Al₂InNi₉ [P4/mmm] / r2SCAN / colour CIELAB (L*): 85 / colour CIELAB (a*): -3 / colour CIELAB (b*): 7 / colour CIELAB (C*): 7
AlCoLa [Pnma] / r2SCAN / plasma frequency: 2.42 eV / rms Fermi velocity: 2.53 ×10⁵ m/s / resistivity times mean free path: 23.6 ×10⁻¹⁶ Ω m² / lowest plasma frequency: 1.95 eV / highest plasma frequency: 2.72 eV / resistivity times mean free path along best axis: 19.8 ×10⁻¹⁶ Ω m²
NbB(010)/monoclinic BiVO₄(010) junction / r²SCAN+rVV10 / shortest distance across: 1.97 Å / interface dipole: -1.00 eV
wurtzite AlN [P63mc], Ge on Al's site next to interstitial H / HSE06 / binding energy (positive if they attract) (Ge_Al(+1) + H_i(+1) → Ge_Al–H_i(+2)): -0.51 eV / binding energy (positive if they attract) (Ge_Al(+1) + H_i(-1) → Ge_Al–H_i(0)): 0.57 eV / binding energy (positive if they attract) (Ge_Al(-1) + H_i(-1) → Ge_Al–H_i(-2)): -0.11 eV
Ir₂RuSc₃Ge₃ [Amm2] / r2SCAN / electrons per atom (filled shells, Ge 4s): 1.4 / band centre from the Fermi level (filled shells, Ge 4s): -9.48 eV / electrons per atom (filled shells, Ge 4p): 3.1 / band centre from the Fermi level (filled shells, Ge 4p): -3.47 eV
double perovskite WCoBa₂O₆, neutral vacancy on the O sublattice, O-rich chemical potentials / r²SCAN+U / change of net moment: 0.0 μB
Al₅ZnSc₂ [Pbam] / r2SCAN / interband ε2 (3 eV): 16 / interband ε2 (5 eV): 12
GeSbSe [Pnna], at a temperature of 600 K / r²SCAN+rVV10 / median speed (heat carriers along the worst direction): 0.97 km/s / median lifetime (heat carriers along the worst direction): 41 ps